Simulation summary

| Formula | Space group | Case | Theory | Remark | Result |
|---|---|---|---|---|---|
| C3H8CaNO7P | P2_1 | - | r2SCAN+rVV10 shifted to the HSE06 gap | - | photon energy at which the direct absorption coefficient reaches 1 μm⁻¹ 6.97 eV; computed optical absorption onset relative to Eg 0.23 eV; photon energy at which the direct absorption coefficient reaches 10 μm⁻¹ 7.12 eV; direct-transition absorption coefficient α(589 nm) 0.00 per μm; η_max of an ideal 0.5 μm thick solar cell (direct transitions only) 0.0 % |
| B2F8Sr | P-3m1 | - | r2SCAN+rVV10 | - | mh (∥ ab) 10 m0; hole eff. mass (c direction) 11 m0 |
| CsPt3Sc | P-3m1 | - | r2SCAN+rVV10 | - | mass per unit volume 8.10 g cm⁻³; E_compound − E_competing phases 214 meV per atom; E_coh per atom 5.35 eV per atom; N(EF) 0.55 per eV per atom |
| Au3K2RbSb2 | R-3m | antimony-121 Mössbauer spectra | r2SCAN+rVV10 | - | chemical isomer shift of antimony with respect to InSb 0.78 mm/s; signed quadrupole coupling constant (QCC) of Sb -1.40 mm/s; EFG Vzz (Sb) 3.19 ×10²¹ V/m²; antimony electric field gradient (EFG) asymmetry parameter 0.00 |
| Cr4CuMnS8 | F-43m | - | r2SCAN | - | unscreened plasma energy of the conduction electrons 1.54 eV; lowest plasmon energy 20.81 eV; solar absorptance of an opaque sample 70 %; luminous transmittance of a 10 nm thick film 46 %; mean imaginary part of the interband dielectric function from 800 to 2500 nm 3.2 |
| CsCuGd2S4 | Cmcm | - | r2SCAN+rVV10 | - | m*_DOS (electrons) 0.96 m0; NC (300 K) 2.3e+19 cm⁻³; splitting between the lowest CB and the next like-spin CB 0.00 eV; mh* 2.3 m0; density-of-states mass md* for holes 4.0 m0; valence band effective density of states Nv at 300 K 2e+20 cm⁻³ |
| MnPS3 | C2/m | absolute temperature 600 K | r2SCAN+rVV10 | - | median phonon group velocity (heat-carrying modes, minimum-κ direction) 2.1 km s⁻¹; median relaxation time τ of the heat carriers in the most thermally resistive direction 26 ps |
| Ir2MgSr2 | Immm | - | r2SCAN | - | stiffness matrix element C11 117 GPa; stiffness matrix element C12 76.2 GPa; stiffness matrix element C13 30.8 GPa; stiffness matrix element C22 94.4 GPa; stiffness matrix element C23 55.2 GPa; stiffness matrix element C33 95.4 GPa |
| Ni4Rh5 | I4/mmm | - | r2SCAN | - | first-neighbor distance r(Ni–Rh) 2.59 angstrom; smallest rhodium–rhodium separation d_min 2.59 angstrom |
| NiRh3Zn6 | P2_1/m | - | r2SCAN | - | first-neighbor distance r(Ni–Zn) 2.45 angstrom; first-neighbor distance r(Rh–Zn) 2.48 angstrom; smallest zinc–zinc separation d_min 2.54 angstrom |
| AgAl2CuSe4 | I-42m | - | r2SCAN | - | Debye temperature ΘD from the average sound velocity 257.8 K |
| Y4CS3 | I4/mmm | - | PBEsol | - | lowest zone-center optical phonon frequency (negative if imaginary) 97.64 1/cm; phonon-limited in-plane resistivity ρab at 300 K 21.43 μΩ cm; ρc (phonon-limited, 300 K) 29.49 μΩ cm; λe-ph 0.432; electron mean free path λ (300 K) 7.225 nm |
| FeGaRh2 | Fm-3m | - | r2SCAN | - | computed bandgap 0.00 eV |
| BeHgMgS3 | Imm2 | -1.5% isotropic strain within the (001) plane | LDA | - | strain energy Es 2.198 meV per atom; half-trace of the in-plane stress tensor (compression negative) -1.164 GPa |
| Si2Se3 | P-1 | - | r2SCAN+rVV10 | - | formation enthalpy -0.44 eV per atom |
| Hf2Rh3Sm | P4/mmm | - | PBEsol | - | formation enthalpy -0.80 eV per atom |
| (100)-oriented S8V7 surface | P-1 | terminated by 2 S over 4 V, 2 S, 2 S and V | r2SCAN | - | work function φ 4.57 eV |
| Al9Ga2SiZr4 | Pmmm | - | r2SCAN | - | mean imaginary part of the interband dielectric function from 800 to 2500 nm 26 |
| CrN2 | P-6m2 | electrons in the conduction band | r2SCAN with spin–orbit coupling | The undoped crystal's own electrons and holes change the coefficient by 10 μV/K or more up to 10¹⁸ per cm³ at 600 K and up to 10²⁰ at 900 K, and the second set's often at heavier doping and lower temperature too. Those values, of which some even have their sign reversed, hang on the gap, and on giving electrons and holes the same relaxation time. r2SCAN usually makes a gap too narrow. HSE06 gives these bands a gap of 0.47 eV | Seebeck coefficient (1e+18 cm⁻³ doping, 900 K) 108 μV K⁻¹; Seebeck coefficient (1e+19 cm⁻³ doping, 900 K) -155 μV K⁻¹; Seebeck coefficient (1e+20 cm⁻³ doping, 900 K) -373 μV K⁻¹; Seebeck coefficient (1e+21 cm⁻³ doping, 900 K) -217 μV K⁻¹ |
| CuNiSr2 | R3m | - | r2SCAN+rVV10 | - | shear elastic modulus 11.7 GPa; modulus of elasticity 30.8 GPa; transverse contraction ratio 0.31; mass per unit volume 4.20 g cm⁻³; bulk modulus B 26.2 GPa; universal anisotropy factor AU 2.9 |
| GeSb2PTeI3 | R3m | (11-20) surface | r2SCAN+rVV10 | - | surface energy γ 0.35 J m⁻² |
| F4LiYb | I4_1/a | - | r2SCAN and HSE06 | - | εs 7.6 |
| Pd2Te3V | P2_1/m | - | r2SCAN+rVV10 | - | V spin moment magnitude (with SOC) 1.31 μB |
| AsBa2Pd3 | Pmm2 | - | r2SCAN | - | CIE 1976 lightness 73; a* (CIELAB colour) 0.00; b* value 1; colour coordinate C* (CIELAB) 1 |